According to PET-OMAD-S (machine-learned potential), Cu1 Pd1 Ti6 (Pm-3, no. 200) has a lowest zone-center optical phonon frequency (negative if imaginary) of 139.1 1/cm, a coefficient of linear expansion at 300 K averaged over the three principal axes of 11.31 ppm/°C, an average Grüneisen parameter at 300 K of 1.624, a Cp at 300 K of 191.28 J/(mol K) and an entropy at 298.15 K of 255.20 J/(mol K).
At the r2SCAN level, O12 Pu6 V1 (R-3, no. 148) shows an E_hull of 46 meV/atom, an atomization energy per atom of 6.46 eV per atom, a DOS(EF) of 0.85 per eV per atom, an unrenormalized Sommerfeld coefficient γ0 of 38.2 mJ/(mol K²), a ρ of 10.53 g/cm³ and a formation energy per atom including spin-orbit coupling of -3.403 eV per atom.